HISS run on BaYNO (100) surface in Pca2₁, 10.7 Å thin film finished: calculated band gap = 2.19 eV
HSE12s run on Ca₅Mg₄Y in P4/mmm finished: calculated band gap = 0.00 eV